Calculated properties

LaPuO₂Br₂ (space group #99)
functional: r2SCAN+rVV10
hole eff. mass (c direction): 7.6 m_0

YBO₂Se (space group #36), boron vacancy (V(B)), Δμ at the growth limit of lowest defect ΔHf
functional: r2SCAN with HSE06 band edges
remark: further charges may be stable
E_form (EF at midgap): 3.83 eV

FrCmSe2 (space group R-3m)
functional: r2SCAN+rVV10
mn* parallel to the (001) plane: 0.48 m_0
conduction-band effective mass along c: 0.62 m_0

KNaMnO₂ (space group #66), T = 300 K
functional: r2SCAN+U
phonon thermal conductivity (κph): 1.6 W m⁻¹ K⁻¹
lattice thermal conductivity without isotope scattering: 1.6 W m⁻¹ K⁻¹
phonon thermal conductivity for a grain size of 100 nm: 1.4 W m⁻¹ K⁻¹
lattice contribution to the thermal diffusivity: 0.67 mm²/s
isochoric heat capacity Cv: 2.34 MJ/(m³ K)
mode-heat-capacity-weighted average anharmonic linewidth as a percentage of frequency: 5.8

Na₂Cu₂USe₄ (space group #12)
functional: r2SCAN shifted to the HSE06 gap
refractive index along c* at a wavelength of 589 nm: 2.57
index of refraction for a-polarized light (589 nm): 3.05
RI at 589 nm (along b): 3.39

AgSn₃Te₄ (space group #139)
functional: r2SCAN+rVV10
N(EF) with SOC: 0.40 per eV per atom

diamond-cubic carbon, Geᵢ diffusion, 2+ charge state
functional: CCSD(T) embedded in RPA+
Em (3D): 5.01 eV

Lu₅Co₄Si₁₄ (space group #14)
functional: r2SCAN
formation energy: -0.6 eV per atom

NiGeO₃ (space group #148)
functional: r2SCAN+U
formation energy: -1.7 eV per atom

In6GaAs3Sb4 (space group Cm), at 4 GPa
functional: PBEsol
average volume per atom: 29 Å³/atom

MgSc₃Pd₂ (space group #123)
functional: LDA
theoretical E_gap: 0.0 eV

Na₃AgCd₂Bi₂O(015) surface (space group #71)
functional: r2SCAN
surface formation energy: 0.4 J/m^2